Computed values

hybrid DFT (HSE06) run on PtAuF6 (space group P-1, #2) finished: sizes of the largest moments within atomic spheres (Au) = 0.62 μB
r2SCAN+rVV10 run on AmIBr (space group Pnma) finished: hole mass (along b) = 19 m_e, hole mass (along c) = 38 m_e
r2SCAN+rVV10 run on La(0001) (P6_3/mmc)/LiTaO3(11-20) (R3c) stack (remark: this method failed a lab check: work of separation) finished: work of separation = 1.87 J/m²
r2SCAN+DMFT at 600 K with U = 6.6 eV, J = 0.9 eV and a fixed double counting, paramagnetic run on TiMn2 (space group P6_3/mmc, #194), u: 6.6, j: 0.9, double counting: fixed, bands: r2scan, kelvin: 600 finished: paramagnet's gap by DMFT = 0.0 eV, paramagnet's largest lasting local moment along one axis by DMFT = 1.28 μB, largest instantaneous local moment along one axis by DMFT = 2.52 μB
DFT (r2SCAN) run on LaNiAl2 (space group Cmcm, #63) finished: electrons per atom (filled shells, Al 3p) = 2.2, band centre from the Fermi level (filled shells, Al 3p) = -2.68 eV
r2SCAN+rVV10 run on Sb2SiTe5 (space group R-3m) finished: computed band gap = 0.00 eV
the study of adsorption in HSE06 (starting from r2SCAN's structures) run on MoB(001) (space group I4_1/amd, #141) finished: adsorption energy of H by HSE06 = -0.361 eV
PBEsol+DMFT run on YMnPtP2 (space group I-4m2) finished: largest lasting moment of a d shell in the paramagnet = 0.788 μB, largest instantaneous moment of a d shell = 2.038 μB, mass enhancement of the quasiparticles = 1.577
DFT (r2SCAN) run on CaRuPdGe2 (space group I-4m2, #119) finished: elastic constant (C11) = 194 GPa, elastic constant (C12) = 83.0 GPa, elastic constant (C13) = 68.4 GPa, elastic constant (C33) = 161 GPa, elastic constant (C44) = 55.4 GPa, elastic constant (C66) = 86.2 GPa
r2SCAN+U run on Ga3VO6 (space group F222, #22) finished: density = 5.55 g/cm³, energy above competing phases = 15 meV/atom
r2SCAN with HSE06 band edges run on orthorhombic CaZrO3 (space group Pnma), Zr vacancy finished: transition level above valence band (-3/-4) = 1.80 eV, transition level below conduction band (-3/-4) = 3.84 eV
DFT (r2SCAN) run on NbP2 (space group C2/m, #12) (remark: without LO-TO splitting) finished: highest zone-center phonon = 439 cm⁻¹